[DFT-HSE06] Be5Ge2N6 in C222, no. 21: atomic volume = 8 Å³/atom
[DFT-r2SCAN] PdCuAsO in P4/nmm, no. 129: d ln M/d ln V = 2.79, bulk modulus = 67.3 GPa
[DFT-r2SCAN] Ba3Ca2 in R3c: atomic volume = 58 Å³/atom
[DFT-r2SCAN] HfGe in Fm-3m, no. 225, (111) slab, top layer half a layer of Hf, then Ge: surface formation energy = 2.4 J m⁻²
[DFT-HSE06] WRu2Zn in P4/mmm, no. 123, (110) slab, 4.3 Å film: near-Fermi-level density of states (DOS, window half-width ≈ 0.2 eV) = 0.592 states/eV per atom
[DFT-r2SCAN] Pu3Si2 in P21/c, no. 14 (remark: One compound that might be among its lowest competing phases, Pu5Si4 (structure by analogy, space group P4_12_12, with 36 atoms in its primitive cell), went uncalculated, so the energy above the hull may be too low): E above hull = 43 meV/atom
[DFT-r2SCAN] Y3PdPt2Sn3 in P-62m, no. 189: density of states at the Fermi energy = 0.31 per eV per atom
[DFT-r2SCAN] Rb4BiPa3O12 in Im-3m: me* = 0.69 m_e
[r2SCAN+rVV10] Tl3Br7Cl in Cm, no. 8: ⟨q_Bader⟩(Tl) = 1.08 e, ⟨q_Bader⟩(Br) = -0.38 e, ⟨q_Bader⟩(Cl) = -0.54 e
[r2SCAN+U] langasite-type Sr3Fe3NbSi2O14: coefficient of thermal expansion (CTE) in the a direction at 300 K = 5.7 ppm/K, coefficient of linear thermal expansion (CLTE) parallel to b at 300 K = 5.7 ppm/K, coefficient of thermal expansion (CTE) in the c direction at 300 K = 6.9 ppm/K
[DFT-r2SCAN] Ti6CP2 in P-62m, no. 189: atomic volume = 14 Å³/atom
[DFT-r2SCAN] Mo2IrB2 in Pnnm, no. 58: Fermi-level DOS including spin-orbit effects = 0.47 per eV per atom
[DFT-r2SCAN] LaAcCuS4 in P21/m, no. 11: principal EFG component Vzz at the La site = 4.44 ×10²¹ V/m², ηQ(La) = 0.83, abs(CQ) for La = 22.1 MHz, maximum lanthanum nuclear quadrupole resonance (NQR) frequency = 4.39 MHz, principal EFG component Vzz at the Cu site = 4.68 ×10²¹ V/m², ηQ(Cu) = 0.95
[DFT-r2SCAN] NiZnAl4 in I41/amd, no. 141, wavelength: 633, thickness: 10: color coordinate b* = -22, chroma C* = 23, α_sol (flat surface) = 33 %, visible light transmission (VLT) at 10 nm film thickness = 34 %, width of the spectral range with hyperbolic behavior = 0.00 eV, difference in %R between polarizations (λ = 633 nm) = 1 points
[DFT-r2SCAN] Ba6In5N in R-3c, no. 167, Vac_In^0, site 12c at 0 0 0.19, In-rich: unrelaxed defect formation energy = 1.56 eV
[DFT-HSE06] Ba3GeO in Pnma, no. 62, (100) slab, top layer 2 Ba, then Ge, from the bulk band edges: surface electron affinity = 1.1 eV
[DFT-r2SCAN] Ca3AuZn2 in P4/mmm: formation enthalpy = -0.4 eV atom⁻¹
[DFT-r2SCAN] NbPd4Al5 in P4/mmm, no. 123: absorption cross section per unit volume of a small sphere in water from 400 to 700 nm = 24 μm²/μm³, absorption cross section per unit volume of a small sphere in water from 700 to 1350 nm = 4.9 μm²/μm³
[r2SCAN with HSE06 band edges] 4M-YSeF, O_F, site 2e at 0.55 0.25 0.04: (0/-1) level relative to the valence band maximum = 0.04 eV, (0/-1) level's depth below the conduction band minimum = 3.01 eV
[DFT-r2SCAN] PdCu2Al3 in P-3m1, no. 164: magnetic moment per atom = 0.0 μ_B/atom
[rVV10] HfZr3STe7 in P3m1, no. 156: lowest ω_opt(Γ) (< 0 if imaginary) = 15.26 1/cm
[DFT-PBEsol] BaAg2Si2 in I4/mmm, no. 139: formation enthalpy = -0.3 eV atom⁻¹
[DFT-r2SCAN] CdGeN2 in I-42d: ρ_calc = 6.734 g/cm^3, mean NN distance = 1.967 angstrom, lattice parameter a = 4.933 angstrom, unit-cell edge length c = 8.638 angstrom, mean distance between the nitrogen site and the 4 closest atoms = 2.069 angstrom
[r2SCAN+rVV10] amorphous SiAlOxNy (Si:Al = 87:13, O:N = 24:76) (remark: a learned potential made the glass): density d = 2.95 g/cm^3